Calculated properties

AgAl3As2Se2 (P-4m2, tetragonal) / r2SCAN+rVV10 / G-modulus 26 GPa / elastic modulus (E) 69 GPa
Pt2IrTe6 (P-31m) / r2SCAN+rVV10 / G-modulus 38.8 GPa / elastic modulus (E) 96.1 GPa / lateral contraction ratio ν 0.24 / D_calc 10.1 g cm⁻³ / modulus of hydrostatic compression 52.1 GPa / A^U 1.7
CoNiSc2 (P4/mmm, tetragonal) / DFT (r2SCAN) / G-modulus 61.8 GPa / elastic modulus (E) 155 GPa / lateral contraction ratio ν 0.26 / D_calc 5.50 g cm⁻³ / modulus of hydrostatic compression 107 GPa / A^U 0.01
C6H12Cl4N2O2Sn (P-1, triclinic) / r2SCAN+rVV10 / G-modulus 5.6 GPa / elastic modulus (E) 14.4 GPa / lateral contraction ratio ν 0.30 / D_calc 2.08 g cm⁻³ / modulus of hydrostatic compression 10.8 GPa / A^U 1.3